Calculated properties

Crystal	Space group	Functional	Result
KSrCO3F	#187	MS2	unit cell volume (7 atoms) 112.5 Å³
NaAgS	#129	PET-OMAD-S (machine-learned potential)	unit cell volume 115.0 Å³; number of formula units Z 2
Zn2PbGeAs4	#5	hybrid DFT (HSE06)	unit cell volume (Z = 2) 392.6 Å³
TaTiAl6	P-6m2	PET-MAD-S 1.6 (machine-learned potential)	unit cell volume (8 atoms) 124.8 Å³; volume per atom 15.60 Å³
MgCd2ZnO4	#156	SevenNet-l3i5 (machine-learned potential)	unit cell volume 117.1 Å³; number of atoms in the cell 8
AsSBr	#11	r2SCAN+D3(BJ)	unit cell volume (6 atoms) 153.1 Å³; volume per atom 25.52 Å³
CrVTe2I	#62	r2SCAN+rVV10	unit cell volume (20 atoms) 547.6 Å³; volume per atom 27.38 Å³
Pd3MgIn2	#164	AM05	unit cell volume 100.7 Å³; number of formula units Z 1
LaZnSbO	#129	hybrid DFT (HSE06)	unit cell volume 171.8 Å³; number of atoms in the cell 8; volume per atom 21.48 Å³
CdHgS2	#156	Stillinger-Weber (force field)	unit cell volume 99.94 Å³; number of formula units Z 1
HfCoNi2Si4	Pm	DFT (r2SCAN)	unit cell volume 104.8 Å³; number of formula units Z 1
GdLuCo2Si2	#74	MACE-MPA-0 (machine-learned potential)	unit cell volume (Z = 4) 415.6 Å³
W3TiC2Ge2	P3m1	DFT (r2SCAN)	unit cell volume 106.1 Å³; number of atoms in the cell 8
BN	#187	vdW-DF-C09	unit cell volume (4 atoms) 33.73 Å³
Ni2Ge	#194	DFT (PBEsol)	unit cell volume 68.59 Å³; number of atoms in the cell 6; volume per atom 11.43 Å³
Sr2ZnSn2OS6	#113	RPBE	unit cell volume (Z = 2) 643.2 Å³; volume per atom 26.80 Å³